We ran DFT (r2SCAN) on kalsilite (KAlSiO₄) (P6₃) and found that its peak center of the strongest Raman line is 345 1/cm, its percentage of the total Raman spectral area in the strongest line is 59, its Raman scattering efficiency S of the strongest mode is 29 ×10⁻⁹ per cm per sr, its total Raman scattering efficiency is 49 ×10⁻⁹ per cm per sr and its average high-frequency dielectric constant ε_∞ is 2.36.
When RuPSe (P2₁/c) is calculated with DFT (r2SCAN), the peak center of the strongest Raman line is 238 1/cm, the percentage of the total Raman spectral area in the strongest line is 30, the Raman scattering efficiency S of the strongest mode is 22000 ×10⁻⁹ per cm per sr, the total Raman scattering efficiency is 73000 ×10⁻⁹ per cm per sr and the average high-frequency dielectric constant ε_∞ is 18.67.
When Bi₆ZnO₈(SO₄)₂ (C2) is calculated with DFT (r2SCAN), the peak center of the strongest Raman line is 976 1/cm, the percentage of the total Raman spectral area in the strongest line is 10, the Raman scattering efficiency S of the strongest mode is 120 ×10⁻⁹ per cm per sr, the total Raman scattering efficiency is 1200 ×10⁻⁹ per cm per sr and the average high-frequency dielectric constant ε_∞ is 4.32.
When MgCdO2 (Cm) is calculated with DFT (r2SCAN), the peak center of the strongest Raman line is 125 1/cm, the percentage of the total Raman spectral area in the strongest line is 21, the Raman scattering efficiency S of the strongest mode is 42 ×10⁻⁹ per cm per sr, the total Raman scattering efficiency is 200 ×10⁻⁹ per cm per sr and the average high-frequency dielectric constant ε_∞ is 3.92.